Simulation summary

DFT (PBEsol) run on A15 V3Pd [Pm-3n] finished: cell volume V = 107.2 Å³, number of atoms in the cell = 8
PET-OMat-S (machine-learned potential) run on scheelite-type barium tungstate finished: cell volume V = 424.3 Å³, number of atoms in the cell = 24
r2SCAN meta-GGA run on BaPt2Sn [Pnma] finished: cell volume V (16 atoms) = 400.8 Å³, volume per atom = 25.05 Å³
PET-OMat-S (machine-learned potential) run on Fe2Pt3Ni3 [Pmmm] finished: cell volume V = 100.7 Å³, number of formula units Z = 1
r2SCAN+rVV10 run on CoAu2Te5 [P-1] finished: cell volume V (16 atoms) = 430.6 Å³
rigid-ion Morse (force field) run on beta-K2SO4-type barium orthosilicate finished: cell volume V = 462.1 Å³, number of formula units Z = 4
DFT (PBEsol) run on TiSiO4 (titanium orthosilicate) [F-43m] finished: cell volume V (Z = 4) = 493.8 Å³
PET-MAD-S 1.6 (machine-learned potential) run on Ta3Ru3Ga2 [R3m] finished: cell volume V (hexagonal axes, 24 atoms) = 371.0 Å³, volume per atom = 15.46 Å³
DFT (PBEsol) run on NbGa [I41/amd] finished: cell volume V = 259.2 Å³, number of atoms in the cell = 16
DFT (PBEsol) run on Hf2Hg [I4/mmm] finished: cell volume V = 125.6 Å³, number of atoms in the cell = 6
r2SCAN meta-GGA run on LaNiGe [P4/nmm] finished: cell volume V (Z = 2) = 125.7 Å³
DFT (PBEsol) run on TiMo2W3PtAl [P1] finished: cell volume V (Z = 1) = 122.0 Å³
DFT-LDA run on CdMg4SeTe4 [R-3m] finished: cell volume V (hexagonal axes, 30 atoms) = 748.1 Å³
r2SCAN+rVV10 run on Cs3Ag3P2 [R-3m] finished: cell volume V (hexagonal axes, Z = 3) = 737.5 Å³
r2SCAN meta-GGA run on MgIn2SnN4 [I-42m] finished: cell volume V (16 atoms) = 236.2 Å³
r2SCAN+SOC run on GaInNAs [Pmn21] finished: cell volume V = 149.9 Å³, number of atoms in the cell = 8